Task: estimate the r²SCAN result for BaSrCu2As2 in P-3m1, #164.
Answer: electrons per atom (filled shells, Ba 5p) 6.0, band centre from the Fermi level (filled shells, Ba 5p) -14.05 eV, electrons per atom (filled shells, Cu 3d) 9.8, band centre from the Fermi level (filled shells, Cu 3d) -3.18 eV, electrons per atom (filled shells, As 4s) 1.7 and band centre from the Fermi level (filled shells, As 4s) -11.02 eV

Q: What does r²SCAN give for Sr2AgAu4Ge3 in P-4m2, #115?
A: The electrons per atom (filled shells, Ge 4p) is 3.3 and the band centre from the Fermi level (filled shells, Ge 4p) is -3.11 eV.